{"compound": "PtP₂S₆", "space_group": "C2, no. 5", "system": "conduction electrons", "method": "HSE06 with spin–orbit coupling", "Seebeck coefficient at 900 K (doping 1e+18 per cm³) [μV/K]": -771, "Seebeck coefficient at 900 K (doping 1e+19 per cm³) [μV/K]": -573, "Seebeck coefficient at 900 K (doping 1e+20 per cm³) [μV/K]": -375, "Seebeck coefficient at 900 K (doping 1e+21 per cm³) [μV/K]": -181}
{"compound": "CuMg14AlO16", "space_group": "P4/mmm", "system": "electrons", "method": "r²SCAN with spin–orbit coupling", "remark": "The undoped crystal's own electrons and holes change the coefficient by 10 μV/K or more up to 10¹⁸ per cm³ at 900 K, and the second set's often at heavier doping and lower temperature too. Those values hang on the gap, and on giving electrons and holes the same relaxation time. r2SCAN usually makes a gap too narrow. HSE06 gives these bands a gap of 2.36 eV", "Seebeck coefficient at 900 K (doping 1e+18 per cm³) [μV/K]": -482, "Seebeck coefficient at 900 K (doping 1e+19 per cm³) [μV/K]": -310, "Seebeck coefficient at 900 K (doping 1e+20 per cm³) [μV/K]": -134}